Computed values

Task: estimate the SevenNet-l3i5 (machine-learned potential) result for Mg4 O5 Zn1 in I4/m.
Answer: conventional cell volume 195.3 Å³ and number of formula units Z 2

Q: What does DFT-r2SCAN give for Cu1 Ge1 Zr1 in P4/nmm?
A: The conventional cell volume (Z = 2) is 97.64 Å³ and the volume per atom is 16.27 Å³.

Q: What does DFT-r2SCAN give for Ga1 Pt1 Si1 in P4/nmm?
A: The conventional cell volume (6 atoms) is 99.78 Å³.

Q: What does DFT-r2SCAN give for Si3 Y4 Zr1 in P-31m?
A: The conventional cell volume is 375.5 Å³, the number of formula units Z is 2 and the volume per atom is 23.47 Å³.

Task: estimate the DFT-r2SCAN result for Ba4 Mo3 Se7 in Fm-3m.
Answer: conventional cell volume (112 atoms) 3310 Å³

Task: estimate the PET-OMat-S+D3(BJ) (machine-learned potential) result for O2 Si1 in I4<sub>1</sub>/amd.
Answer: conventional cell volume 103.9 Å³, number of atoms in the cell 12 and volume per atom 8.660 Å³

Q: What does PET-OMat-S (machine-learned potential) give for Ni4AuCuSn2 in Amm2?
A: The conventional cell volume is 226.4 Å³ and the number of atoms in the cell is 16.

Q: What does DFT-r2SCAN give for WS3 in P6/mmm?
A: The conventional cell volume is 331.0 Å³ and the number of formula units Z is 3.

Q: What does DFT-r2SCAN give for La2RhGa2 in C2/m?
A: The conventional cell volume (20 atoms) is 495.2 Å³.

Task: estimate the r²SCAN+D4 result for orpiment (As2S3) in P21/c.
Answer: conventional cell volume 479.2 Å³, number of atoms in the cell 20 and volume per atom 23.96 Å³

Task: estimate the r²SCAN+rVV10 result for Cs3Cu2O4 in Cmcm.
Answer: conventional cell volume (36 atoms) 710.6 Å³ and volume per atom 19.74 Å³

Task: estimate the DFT-PBEsol result for Cu4 Np1 O5 in I4/m.
Answer: conventional cell volume 209.5 Å³ and number of atoms in the cell 20

Q: What does DFT-PBEsol give for Al2 N1 P1 in R3m?
A: The conventional cell volume (hexagonal axes) is 179.3 Å³ and the number of formula units Z is 3.

Q: What does DFT-r2SCAN give for Al4 Ce1 Cu3 O12 in Im-3?
A: The conventional cell volume is 365.6 Å³, the number of atoms in the cell is 40 and the volume per atom is 9.140 Å³.

Task: estimate the DFT-PBE result for Ca1 H2 O2 in Pmn2<sub>1</sub>.
Answer: conventional cell volume 144.4 Å³ and number of atoms in the cell 10

Task: estimate the DFT-PBE result for Cs1 Li1 O4 W1 in F-43m.
Answer: conventional cell volume 625.4 Å³ and number of atoms in the cell 28

Q: What does PET-OMat-S (machine-learned potential) give for In2CS in P3m1?
A: The conventional cell volume (4 atoms) is 85.80 Å³.

Task: estimate the MS2 result for MgHfAuZn in F-43m.
Answer: conventional cell volume (Z = 4) 279.5 Å³

Q: What does r²SCAN+rVV10 give for C<sub>8</sub>H<sub>8</sub>ClNO in Cc?
A: The conventional cell volume is 760.0 Å³, the number of atoms in the cell is 76 and the volume per atom is 10.00 Å³.

Task: estimate the DFT-PBEsol result for AgGaO2 in I-42d.
Answer: conventional cell volume 214.2 Å³ and number of atoms in the cell 16

Q: What does PBEsol+SOC give for Au2 Mg1 Se4 Sn1 in I-4?
A: The conventional cell volume (16 atoms) is 422.4 Å³.

Q: What does r²SCAN+SOC give for Cd6 S2 Se1 Te3 in P31m?
A: The conventional cell volume is 368.3 Å³ and the number of atoms in the cell is 12.

Task: estimate the PET-MAD-S 1.6 (machine-learned potential) result for In2 S1 Se1 in Pmn2<sub>1</sub>.
Answer: conventional cell volume (8 atoms) 209.5 Å³ and volume per atom 26.18 Å³

Q: What does DFT-r2SCAN give for O1 Sc1 Zn1 in R-3?
A: The conventional cell volume (hexagonal axes) is 3009 Å³ and the number of formula units Z is 72.